compound	space group	functional	highest polar longitudinal optical phonon frequency [1/cm]
Ni₂PdTiO₆	R3, no. 146	r2SCAN+U and HSE06	736